DFT results

When C3H14FInN2O6P2 (P-1) is calculated with r2SCAN+rVV10 shifted to the HSE06 gap, the refractive index in the long-wavelength limit is 1.59, the high-frequency dielectric constant ε_∞ is 2.53, the refractive index at 589 nm is 1.60, the Δn(λ → ∞) is 0.017, the Δn(589 nm) is 0.018 and the V_d is 70.
We ran r2SCAN+rVV10 shifted to the HSE06 gap on Na₄HgBi₂ (R3̄m, rhombohedral) and found that its refractive index in the long-wavelength limit is 2.96, its high-frequency dielectric constant ε_∞ is 8.78, its Δn(λ → ∞) is 1.092, its Δn(589 nm) is 4.107 and its direct absorption onset at α = 1 μm⁻¹ is 1.06 eV.
We ran r2SCAN shifted to the HSE06 gap on TlP₃O₉ (Cc, monoclinic) and found that its refractive index in the long-wavelength limit is 1.65, its high-frequency dielectric constant ε_∞ is 2.73, its refractive index at 589 nm is 1.67, its Δn(λ → ∞) is 0.015, its Δn(589 nm) is 0.018 and its V_d is 46.
When Y(OH)Se (P2₁/m, monoclinic) is calculated with r2SCAN shifted to the HSE06 gap, the refractive index in the long-wavelength limit is 2.22, the high-frequency dielectric constant ε_∞ is 4.92, the refractive index at 589 nm is 2.32, the Δn(λ → ∞) is 0.240, the Δn(589 nm) is 0.296 and the V_d is 17.